Simulation summary

DFT-PBE run on VMo₂C₃ in P6₃/mmc finished: total spin moment per formula unit = 0.00 μB
PBEsol+SOC run on Hf₃VN₄ in Pmmm (remark: doubtful: the run may have ended in a false, metastable or unconverged electronic or spin state) finished: total spin moment per formula unit = 0.00 μB
r2SCAN+rVV10 run on copper tantalum telluride in Fmm2 finished: total spin moment per formula unit = 0.00 μB
r2SCAN+rVV10 run on CoSiTe₄ in P-3m1 finished: total spin moment per formula unit = 0.00 μB
r2SCAN+rVV10 run on Cu₃SeS₅ in P2₁/c finished: total spin moment per formula unit = 0.00 μB
r2SCAN+U run on MnFe₆(PO₄)₈ in Pm (remark: the magnetic order is undecided) finished: total spin moment per formula unit = 3.09 μB
DFT-HSE06 run on matlockite-type lead bromide fluoride finished: total spin moment per formula unit = 0.00 μB
DFT-r2SCAN run on W₂NiB₂ in Immm finished: total spin moment per formula unit = 0.00 μB
DFT-r2SCAN run on Fe₁₄ZnGe in Cmmm finished: total spin moment per formula unit = 36.52 μB
DFT-HSE06 run on Sr₅O₄(O₂) in C2/m finished: total spin moment per formula unit = 0.00 μB
DFT-r2SCAN run on CdZn₄O₅ in Cc finished: total spin moment per formula unit = 0.00 μB
DFT-r2SCAN run on Li₂LaAlS₄ in I-42m finished: total spin moment per formula unit = 0.00 μB